Formula & Space group & Functional & Effective density of states at the valence band edge at 300 K [per cm³] & Spacing between the uppermost valence band and the next one of like spin [eV] & ΔE to VB top of opposite spin [eV] \\
\hline
UGaLiBr₆ & P-31c & r²SCAN+U & 1.4e+19 & 0.11 & 0.03 \\
RuGdO₄ & P-1 & r²SCAN & 7e+19 & 0.06 & 0.08 \\
VCe₂Cs₂Se₆ & C2/m & r²SCAN+rVV10 & 1.2e+21 & 0.00 & 0.83 \\
FeNiKF₆ & P312 & r²SCAN+U & 3.9e+21 & 0.00 & 0.15 \\
CuNaKSi₄O₁₀ & P-1 & r²SCAN & 5.2e+20 & 0.00 & 0.23 \\
UTh₄O₁₀ & R-3m & r²SCAN+U & 4.1e+20 & 0.13 & 2.25 \\
Mn₃Li₂SbO₈ & C2/m & r²SCAN+U & 8.2e+19 & 0.15 & 0.30 \\
C₂₀H₁₈CoN₆O₁₀ & P-1 & r²SCAN+rVV10 & 6.6e+20 & 0.00 & 0.55 \\